Computed values

According to DFT-HSE06, Ba2CrNbS4O2 (I4/mmm) (remark: not the ground state) has a magnetic moment per formula unit of 3.0 μB.

At the DFT-r2SCAN level, Y3OsO7 (C2221) shows a total spin moment per formula unit of 0.00 μB.

According to r2SCAN+rVV10, CsY2CuO4 (P-6m2) has a total spin moment per formula unit of 0.00 μB.

At the DFT-r2SCAN level, Ca2MgMoO6 (P-1) shows a net moment per formula unit of 0.00 μB.

According to vdW-DF-cx, L12 MnNi3 has a total magnetic moment per formula unit of 4.54 μB.

At the DFT-r2SCAN level, Ac3Ru2O10 (C2/m) shows a magnetic moment of 0.00 μB/formula unit.

At the HSE06+D3 level, Ca5Al2Sb6 (Pbam) shows a net moment of 0.00 μB/formula unit.

According to r2SCAN+U+rVV10, ilmenite-type ZnTiO3 (R-3) has a magnetic moment of 0.00 μB/formula unit.

At the rev-vdW-DF2 level, Nb3SI3Br4 (P3m1) shows a net moment of 0.00 μB/formula unit.

At the r2SCAN+rVV10 level, Rb2NaCoF6 (Fm-3m) shows a magnetic moment of 0.00 μB per formula unit.

At the DFT-HSE06 level, B1 GdAs (remark: in its own antiferromagnetic order) shows a magnetic moment of 0.00 μB/formula unit.

At the DFT-r2SCAN level, MnIr3 (Pm-3m) shows a total magnetic moment of 0.00 μB/formula unit.

At the PBEsol+SOC level, CsCuF3 (P4/mbm) shows a magnetic moment of 0.18 μB/formula unit.

According to DFT-r2SCAN, CaZnNCl (Cmcm) has a net moment of 0.00 μB/formula unit.

According to r2SCAN+rVV10, FeSeBr (Pca2_1) has a net magnetic moment of 0.00 μB/formula unit.

At the DFT-r2SCAN level, CePtAl4Ge2 (R-3m) shows a total spin moment of 0.00 μB/formula unit.

According to DFT-r2SCAN, BaZnO2 (Pnma) has a net magnetic moment of 0.00 μB/formula unit.

At the DFT-HSE06 level, CuInSeS (I2_12_12_1) shows a magnetic moment per formula unit of 0.00 μB.

At the rev-vdW-DF2 level, LiSnP (R-3m) shows a total magnetic moment of 0.00 μB/formula unit.

At the DFT-r2SCAN level, RuAs (P6_3/mmc) shows a net moment per formula unit of 0.00 μB.

According to DFT-r2SCAN, Th2PN2 (C2/m) has a magnetic moment of 0.00 μB/formula unit.

According to DFT-r2SCAN, UMg2Rh5 (I4/mmm) has a magnetic moment of 0.26 μB per formula unit.

At the DFT-HSE06 level, Ba4Zr3TiO12 (P4/mmm) shows a total magnetic moment of 0.00 μB per formula unit.

According to r2SCAN+U, CsVF3 (R-3m) has a total spin moment of 0.00 μB/formula unit.

According to DFT-r2SCAN, Mn2CoRh (Imm2) has a net moment of 0.00 μB/formula unit.

According to DFT-r2SCAN, FeRh6Ga (C2/m) has a net magnetic moment of 0.00 μB per formula unit.

According to DFT-r2SCAN, Hf2ZrAlN (Cmcm) has a total spin moment of 0.00 μB/formula unit.

At the MVS level, NpB2Ge (R-3m) (remark: another spin order may be lower) shows a total spin moment of 3.39 μB per formula unit.

According to DFT-PBEsol, GdYBi (I4/mmm) (remark: another spin order may be lower) has a total magnetic moment per formula unit of 7.67 μB.

At the PBE+U level, Eu2CrC2 (Pnma) (remark: another spin order may be lower) shows a magnetic moment per formula unit of 13.33 μB.

According to DFT-r2SCAN, NdNiSb2 (P4/nmm) (remark: 4f moments left out) has a net magnetisation of 0.00 μB per formula unit.

According to DFT-r2SCAN, LaYF6 (Pmn2_1) has a magnetic moment per formula unit of 0.00 μB.